compound	symmetry	theory	result
UBe4N4	P4/nbm, no. 125	r2SCAN	conventional cell volume (Z = 2) 161.6 Å³
NiFeB	Ima2, no. 46	PBE	volume of the conventional unit cell (Z = 4) 108.3 Å³
La2Mn2O3Te2	I4/mmm	r2SCAN	unit cell volume (Z = 2) 361.3 Å³
ScGeSbTe4	F222	PBEsol	cell volume V (28 atoms) 824.1 Å³
In2PAs	P-4m2	r2SCAN	cell volume V 108.3 Å³; number of formula units Z 1
TeSeO4	Ima2, no. 46	r2SCAN	cell volume V 374.9 Å³; number of formula units Z 4
AlGaAg2Zr2	P-6m2, no. 187	r2SCAN	cell volume 110.8 Å³; number of atoms in the cell 6; volume per atom 18.46 Å³
SeIBr	Cm	r2SCAN+rVV10	unit cell volume 437.8 Å³; number of atoms in the cell 12
BiRuCeO	P4/nmm, no. 129	HSE06	volume of the conventional unit cell (8 atoms) 162.1 Å³
GaInP2	P3m1, no. 156	MACE-MPA-0 (machine-learned potential)	unit cell volume 190.9 Å³; number of atoms in the cell 8
AlCuV2	P4/mmm, no. 123	HISS	unit cell volume 51.77 Å³; number of atoms in the cell 4
GaAlNi2	P4/mmm, no. 123	PBEsol	unit cell volume 47.12 Å³; number of formula units Z 1
PbCd4S5	I4/mmm, no. 139	PBEsol	cell volume V (20 atoms) 418.1 Å³
KRbBr2F2	Cmcm, no. 63	PBEsol+D3(BJ)	conventional cell volume 567.0 Å³; number of atoms in the cell 24
Mo3CrN4	Pm, no. 6	r2SCAN	unit cell volume (Z = 1) 77.84 Å³
CoVSi	F-43m, no. 216	PBE	unit cell volume 160.0 Å³; number of atoms in the cell 12; volume per atom 13.33 Å³
RhHfBaP2	F222, no. 22	r2SCAN	cell volume 442.6 Å³; number of atoms in the cell 20; volume per atom 22.13 Å³
NaCl-type RbBr	-	PBE	cell volume V 345.6 Å³; number of atoms in the cell 8
Mo2W2TlK2O12	P-4m2, no. 115	r2SCAN	unit cell volume 238.5 Å³; number of atoms in the cell 19; volume per atom 12.55 Å³
perovskite InBiO3	Pna21, no. 33	HSE06	unit cell volume 283.6 Å³; number of formula units Z 4
BaSrPdAg3Ga4	I212121	PET-MAD-S 1.6 (machine-learned potential)	unit cell volume 885.0 Å³; number of formula units Z 4; volume per atom 22.13 Å³
AlIn7P8	F-43m, no. 216	r2SCAN	conventional cell volume (64 atoms) 1603 Å³
L12 Cu3Pd	-	PET-OMAD-S (machine-learned potential)	unit cell volume (4 atoms) 48.83 Å³
Mo2W6Cr3	C2/m, no. 12	r2SCAN	unit-cell volume (22 atoms) 325.0 Å³
NbTiHf3N5	Cm, no. 8	PBEsol	volume of the unit cell 217.6 Å³; number of formula units Z 2; volume per atom 10.88 Å³
MgCu2-type Al2Ce	-	r2SCAN+D4	unit-cell volume 503.8 Å³; number of formula units Z 8
Ta4SSe7	P3m1	PBE+D3(BJ)	cell volume 249.1 Å³; number of atoms in the cell 12; volume per atom 20.76 Å³
TiZrCr2N4	Pmm2, no. 25	PBEsol	volume of the conventional unit cell 76.47 Å³; number of formula units Z 1
Ir3Nb	P63/mmc, no. 194	mBEEF	volume of the unit cell 114.3 Å³; number of formula units Z 2; volume per atom 14.29 Å³
PbSr3Se4	Pmmm, no. 47	PBEsol	volume of the conventional unit cell 236.0 Å³; number of atoms in the cell 8
Hf3ZrTi2N6	C2/m	SevenNet-0 (machine-learned potential)	unit-cell volume 269.2 Å³; number of atoms in the cell 24
InNi12Cr3	P4/mmm, no. 123	r2SCAN	cell volume V (16 atoms) 181.9 Å³; volume per atom 11.37 Å³